Formula; Space group; Functional; Remark; Orbital moment of the most magnetic element [μB]
Fe5Al3; Im-3m, #229; r2SCAN meta-GGA; doubtful; 0.061